{"formula": "Rb2PdOSe", "sg": "Imm2", "case": "+3.6% [010]/[001] shear strain", "xc": "DFT (PBEsol)", "lowest optical phonon at the zone centre (negative if imaginary) [cm⁻¹]": 49.51}
{"formula": "Ti2Pd4Ni2B", "sg": "I4/mmm", "xc": "MACE-MPA-0 (machine-learned potential)", "lowest optical phonon at the zone centre (negative if imaginary) [cm⁻¹]": 43.84}
{"formula": "LiCo2Si", "sg": "Fm-3m", "xc": "HSE06 hybrid DFT", "lowest optical phonon at the zone centre (negative if imaginary) [cm⁻¹]": 300.0}
{"formula": "ordered Cd0.5Hg0.25Zn0.25Se", "sg": "Cm", "case": "-0.8% (001) biaxial strain", "xc": "Stillinger-Weber (force field)", "lowest optical phonon at the zone centre (negative if imaginary) [cm⁻¹]": 59.37}
{"formula": "Pb2ZnSnSe4", "sg": "P2/m", "xc": "MACE-MPA-0 (machine-learned potential)", "lowest optical phonon at the zone centre (negative if imaginary) [cm⁻¹]": -62.24}
{"formula": "MgCdZn2S4", "sg": "Cm", "case": "+1.6% biaxial strain in the (001) plane", "xc": "DFT (PBEsol)", "lowest optical phonon at the zone centre (negative if imaginary) [cm⁻¹]": 57.99, "mean electronic relative permittivity": 5.623, "long-wavelength refractive index (mean over directions)": 2.371}
{"formula": "BaSr3Te4", "sg": "P4/mmm", "xc": "DFT (PBEsol)", "lowest optical phonon at the zone centre (negative if imaginary) [cm⁻¹]": 33.03}
{"formula": "Ga2CS", "sg": "I-42d", "xc": "r2SCAN meta-GGA", "lowest optical phonon at the zone centre (negative if imaginary) [cm⁻¹]": 117.4, "mean electronic relative permittivity": 7.265, "long-wavelength refractive index (mean over directions)": 2.695, "birefringence (extraordinary less ordinary index)": -0.094}
{"formula": "Mg4MnSe2Te3", "sg": "Imm2", "xc": "r2SCAN meta-GGA", "remark": "not the ground state", "lowest optical phonon at the zone centre (negative if imaginary) [cm⁻¹]": 39.79}
{"formula": "Pd2PtSn", "sg": "P4/mmm", "case": "-1.5% (001) biaxial strain", "xc": "HSE06 hybrid DFT", "lowest optical phonon at the zone centre (negative if imaginary) [cm⁻¹]": 90.41}
{"formula": "TaNbSi2C4", "sg": "P3m1", "xc": "DFT (PBEsol)", "lowest optical phonon at the zone centre (negative if imaginary) [cm⁻¹]": 63.66}
{"formula": "gamma''-NbNi3", "sg": "I4/mmm", "case": "under uniaxial strain of +2% in the [001] direction, other dimensions fixed", "xc": "PET-OMat-S (machine-learned potential)", "lowest optical phonon at the zone centre (negative if imaginary) [cm⁻¹]": 159.4}
{"formula": "Ba3CaMg", "sg": "Cmcm", "xc": "DFT (PBEsol)", "lowest optical phonon at the zone centre (negative if imaginary) [cm⁻¹]": 21.44}
{"formula": "CrHf2Pd", "sg": "Fm-3m", "xc": "DFT (PBEsol)", "lowest optical phonon at the zone centre (negative if imaginary) [cm⁻¹]": 147.8}
{"formula": "LiRh2Si", "sg": "Fm-3m", "xc": "rev-vdW-DF2", "lowest optical phonon at the zone centre (negative if imaginary) [cm⁻¹]": 220.5}
{"formula": "CsRhTe2", "sg": "R-3m", "xc": "HSE06 hybrid DFT", "lowest optical phonon at the zone centre (negative if imaginary) [cm⁻¹]": 50.67}